DFT results

monoclinic cesium lanthanum actinium sulfide (Cs3LaAc2S6) in No. 12 | r²SCAN+rVV10 | energy above hull 3 meV/atom | cohesive energy 4.92 eV/atom | density 4.84 g/cm³ | formation energy with spin-orbit coupling -2.189 eV/atom
monoclinic RbCo(SO4)2 in No. 12 | r²SCAN+U | distance to the next valence band of its spin 0.06 eV
orthorhombic tungsten oxide (WO3) in No. 19, hole carriers | HSE06+SOC | highest power factor over relaxation time (300 K) 16 ×10¹⁰ W/(m K² s) | highest power factor over relaxation time (600 K) 43 ×10¹⁰ W/(m K² s) | highest power factor over relaxation time (900 K) 62 ×10¹⁰ W/(m K² s)
tetragonal Pt2AgZn2 intermetallic in No. 127 | r2SCAN | unscreened plasma energy of free electrons 6.50 eV | least unscreened plasma energy over polarisations 6.12 eV | plasmonic quality −ε1/ε2 at 633 nm 0.79 | sunlight absorbed by an opaque piece 32 % | daylight through a 10 nm film 34 % | width of hyperbolic range 0.00 eV
monoclinic strontium platinum bromide (Sr2PtBr) in No. 11 | r²SCAN+rVV10 | states at the Fermi level per eV per atom of its element (Sr 4d) 0.43 | states at the Fermi level per eV per atom of its element (Pt 5d) 0.091 | states at the Fermi level per eV per atom of its element (Br 4p) 0.043
cubic strontium lanthanum selenide (SrLa2Se4) in No. 227 | r2SCAN | density 4.468 g/cm³ | mean distance to the nearest neighbour 3.004 Å | lattice constant a 12.65 Å | mean distance from the La site to its 6 nearest neighbours 3.022 Å
tetragonal potassium palladium oxide (K4PdO4) in No. 87 | r2SCAN | electrons per atom (filled shells, K 3p) 5.9 | band centre from the Fermi level (filled shells, K 3p) -13.18 eV | electrons per atom (filled shells, Pd 4d) 8.0 | band centre from the Fermi level (filled shells, Pd 4d) -3.96 eV | electrons per atom (filled shells, O 2p) 5.0 | band centre from the Fermi level (filled shells, O 2p) -2.06 eV
orthorhombic magnesium hafnium nitride (MgHf2N3) in No. 71 | r2SCAN | density 10.46 g/cm³ | energy above competing phases 18 meV/atom | cohesive energy 6.60 eV/atom | states at Fermi level 0.18 per eV per atom
Sc2OsIr in Fm-3m, (331) surface | PBEsol | surface energy 2.48 J/m2
monoclinic ordered LiInTe1.5S0.5 in No. 5 | PET-OMAD-S (machine-learned potential) | lowest optical phonon at the zone centre (negative if imaginary) 48.51 cm⁻¹
Fe2CuAl2 in R-3m | r2SCAN | plasma frequency 3.29 eV | rms Fermi velocity 3.80 ×10⁵ m/s | resistivity times mean free path 19.2 ×10⁻¹⁶ Ω m² | lowest plasma frequency 1.97 eV | highest plasma frequency 3.78 eV | resistivity times mean free path along best axis 15.1 ×10⁻¹⁶ Ω m²
L12 Fe3Ga | r2SCAN | density of states within about 0.4 eV of the Fermi level 0.452 states/eV per atom | spin polarisation near the Fermi level -45.62 % | largest spin moment on one atom 2.594 μB; vs experiment: Fe3Ga (Fm-3m): ordered moment 1.5 μB (for Fe, 298 K, site A)